{"compound": "OsEu₂CaO₆", "space_group": "P2₁/c", "method": "DFT (r2SCAN)", "magnitude of the Eu spin magnetic moment with spin-orbit coupling [μ_B]": 6.27, "magnitude of the Os spin magnetic moment with spin-orbit coupling [μ_B]": 1.33, "net μ_spin (SOC) [μB per formula unit]": 10.05}
{"compound": "Mg₂PuAs₂", "space_group": "P3̄m1", "method": "DFT (r2SCAN)", "magnitude of the Pu spin magnetic moment with spin-orbit coupling [μ_B]": 5.07, "net μ_spin (SOC) [μB per formula unit]": 5.81}
{"compound": "Gd2W2O9", "space_group": "Cmcm", "method": "DFT (r2SCAN)", "magnitude of the Gd spin magnetic moment with spin-orbit coupling [μ_B]": 6.78}
{"compound": "MnHfSi", "space_group": "I4/mmm", "method": "DFT (r2SCAN)", "magnitude of the Mn spin magnetic moment with spin-orbit coupling [μ_B]": 2.50}
{"compound": "La3Co3Sn", "space_group": "P63/m", "method": "DFT (r2SCAN)", "magnitude of the La spin magnetic moment with spin-orbit coupling [μ_B]": 0.17, "magnitude of the Co spin magnetic moment with spin-orbit coupling [μ_B]": 1.59}
{"compound": "Ta3V2Ge3", "space_group": "P63/mcm", "method": "DFT (r2SCAN)", "magnitude of the V spin magnetic moment with spin-orbit coupling [μ_B]": 0.60}
{"compound": "Zn₂Ir₄FeGe", "space_group": "P4/mmm", "method": "DFT (r2SCAN)", "magnitude of the Fe spin magnetic moment with spin-orbit coupling [μ_B]": 3.45, "magnitude of the Ir spin magnetic moment with spin-orbit coupling [μ_B]": 0.27, "net μ_spin (SOC) [μB per formula unit]": 4.46}
{"compound": "PtMnTi₂", "space_group": "P4/mmm", "method": "DFT (r2SCAN)", "magnitude of the Ti spin magnetic moment with spin-orbit coupling [μ_B]": 0.82, "magnitude of the Mn spin magnetic moment with spin-orbit coupling [μ_B]": 2.97, "net μ_spin (SOC) [μB per formula unit]": 0.88}
{"compound": "Sn₂MnBaBr₈", "space_group": "P1̄", "method": "r2SCAN+U+rVV10", "magnitude of the Mn spin magnetic moment with spin-orbit coupling [μ_B]": 4.53}
{"compound": "Fr2RaZn3F12", "space_group": "R-3m", "method": "DFT (r2SCAN)", "magnitude of the Zn spin magnetic moment with spin-orbit coupling [μ_B]": 0.21, "net μ_spin (SOC) [μB per formula unit]": 1.97}
{"compound": "PtNi₁₄Mn", "space_group": "Amm2", "method": "DFT (r2SCAN)", "magnitude of the Mn spin magnetic moment with spin-orbit coupling [μ_B]": 3.59, "magnitude of the Pt spin magnetic moment with spin-orbit coupling [μ_B]": 0.31, "net μ_spin (SOC) [μB per formula unit]": 14.40}
{"compound": "NpYRb₂Se₄", "space_group": "P2/m", "method": "r2SCAN+rVV10", "magnitude of the Np spin magnetic moment with spin-orbit coupling [μ_B]": 3.59, "net μ_spin (SOC) [μB per formula unit]": 3.87}